DFT results

| Compound | Space group | Case | Theory | Remark | Result |
|---|---|---|---|---|---|
| Ag2SnF6 | P2_1/c, No. 14 | - | DFT (r2SCAN) | - | average volume per atom 17 A^3/atom |
| MgZnSe2 | R3m, No. 160 | - | PET-OMat-S (machine-learned potential) | - | compression modulus 49 GPa |
| Cmcm CrB (010) on a P6_3/mmc MoSe2 (0001) substrate | - | - | r2SCAN+rVV10 | this method failed a lab check: work of separation | interface separation energy 1.75 J/m2 |
| HfTeSe | C2/m, No. 12 | at 300 K | r2SCAN+rVV10 | - | third-order force as a percentage of the second-order force for classical thermal displacements 17; percentage contribution of four-phonon processes to the scattering of heat-carrying phonons 5; percentage contribution of tunneling to thermal conductivity 1 |
| AsCl3 | R-3, No. 148 | at 2 GPa | HSE06+D3 | without LO-TO splitting | highest Γ-point phonon frequency 408 cm^-1 |
| Ba6Pd2As | C2/m, No. 12 | - | r2SCAN+rVV10 | - | average volume per atom 48 A^3/atom |
| PtPd2Cu9 | P4/mmm, No. 123 | neutral vacant Cu site (VCu) (site 3 of 4), 48-atom cell | DFT (PBEsol) | - | near-Fermi-level density of states (DOS, window half-width ≈ 0.4 eV) 0.448 states/eV per atom |
| CsHgCl3 | Pm-3m, No. 221 | on the lattice of CsPbCl3 | MACE-MPA-0 (machine-learned potential) | - | compression modulus 10 GPa |
| La6AuSn2 | P-62m, No. 189 | - | DFT (r2SCAN) | - | compression modulus 47 GPa |
| Sr2Bi2O5 | P21/m | (101) surface, ending in Bi over O (out of SrO), 2 O, Bi, Sr (out of SrO), Sr and 2 O, from the bulk band edges | DFT (r2SCAN) | - | surface electron affinity χ 3.0 eV |
| Cr (110) in contact with NaTaO3 (001) | - | - | r2SCAN+rVV10 with HSE06 band edges | - | Schottky barrier height for electrons -0.05 eV |
| Mg2SnSiAs4 | I-4, No. 82 | - | r2SCAN and r2SCAN+rVV10 | - | max. EO coefficient r_ij 3.86 pm/V; largest product of the cubed refractive index and the Pockels coefficient 107 pm/V; largest electro-optic n³r normalised to the permittivity along the field 9.36 pm/V |
| SrCaBr2 | R-3m | - | MACE-MPA-0 (machine-learned potential) | - | heat of formation -1.5 eV/atom |
| AgSO3F | C2/m, No. 12 | - | r2SCAN+rVV10 | - | hole DOS mass m_dh 7.2 m₀; effective valence band density of states (300 K) 4.8e+20 cm^-3; E(VB) − E(VB−1) 0.00 eV |
| Dy6WO12 | P2_1/c, No. 14 | - | hybrid DFT (HSE06) | 4f levels left out | calculated smallest direct band-gap energy E_g,dir 4.33 eV |
| BaPd6Si4 | P-6m2, No. 187 | neutral vacant Si site (VSi) (8-fold site), 33-atom cell | hybrid DFT (HSE06) | - | near-Fermi-level density of states (DOS, window half-width ≈ 0.4 eV) 0.308 states/eV per atom |
| CaCuZnSn2 | I-4m2 | - | DFT (r2SCAN) | - | real part ε_1 of the complex permittivity for 633 nm light 3.7; Im(ε) at 633 nm 17 |
| Ca2LaMn4AmO12 | Pm | - | r2SCAN+U | - | heat of formation -2.7 eV/atom |
| TaMn3 | P3m1, No. 156 | j: 1.2, double counting: fixed, bands: r2scan, kelvin: 600, wavelength: 5000 | r2SCAN+DMFT at 600 K with J = 1.2 eV and a fixed double counting, paramagnetic, from the conductivity under 0.5 eV | - | plasma energy from the DMFT conductivity integrated up to 0.5 eV 3.92 eV |
| Ta4GaC2As | P-6m2, No. 187 | - | DFT (r2SCAN) | - | rigidity modulus 126 GPa; elastic modulus 316 GPa; Poisson ratio (ν) 0.26; ρ_calc 13 g/cc; bulk modulus 216 GPa; universal elastic anisotropy (A_U) 0.55 |
| SrMn4O8 | C2/m | - | r2SCAN+U | - | bandgap pressure coefficient α_P -29.5 meV/GPa; calculated bandgap volume deformation potential α_V 2.27 eV; calculated volume deformation potential of the minimum direct band gap 0.64 eV; slope of ln(magnetic moment) vs. ln(volume) 0.19; bulk modulus 77.0 GPa |
| Hf3TiIn | Cmcm | (001) surface, 4.4 Å film | DFT (r2SCAN) | - | ⟨d_NN⟩ 2.873 Å; film thickness (nucleus to nucleus) 2.439 Å; minimum atomic pair distance r_min 2.661 Å |
| R-3c LaAlO3(10-14) on P21/m ZrSe3(001) | - | - | r2SCAN+rVV10 | - | interface separation energy 0.398 J/m2; minimum distance across the interface d_min 3.16 Å; interface dipole (ID) 0.210 eV |
| Tl2HgGeTe4 | I-42m, No. 121 | (100) facet, 8.3 Å film | DFT (r2SCAN) | - | calculated electronic band gap 1.3 eV |
| ZrNb2N2 | R-3m, No. 166 | - | DFT (r2SCAN) | - | ρ_calc 7.78 g/cc; ΔE vs. competing phases 109 meV per atom; cohesive energy (E_coh) 6.93 eV/atom; N(E_F) 0.42 per eV per atom |
| AuCrS2 | P6_3/mmc, No. 194 | - | DFT (r2SCAN) | - | heat of formation -0.8 eV/atom |
| KPr2TaO6 | C2/m, No. 12 | - | DFT (r2SCAN) | 4f levels left out | convex hull distance ΔE_hull 0.0 meV per atom; ρ_calc 6.42 g/cc; formation energy with SOC -3.268 eV/atom |
| BaCu(PO4)F | P2_12_12_1, No. 19 | at 300 K | DFT (r2SCAN) | - | frequency at which the normalised accumulated lattice thermal conductivity reaches 50% 44 cm^-1; frequency at which the normalised accumulated lattice thermal conductivity reaches 90% 127 cm^-1 |
| Ti5Al2C3 MAX phase | - | Ti-site Na (NaTi) (site 3 of 3), 1 in 20 | DFT (r2SCAN) | - | a-axis lattice constant 3.070 Å; cell parameter along the c axis 49.06 Å; mean dopant–neighbour distance over the 3 closest atoms 2.341 Å; change in cell volume per atom 1.562 % |
| RbErTe2 | R-3m | - | r2SCAN+rVV10 | - | compression modulus 33 GPa |
| Au4InBi | Cmcm, No. 63 | - | hybrid DFT (HSE06) | - | calculated electronic band gap 0.0 eV |
| GaTiTe3Cl | P-3m1, No. 164 | - | r2SCAN+D4 | - | rigidity modulus 13 GPa; elastic modulus 32 GPa |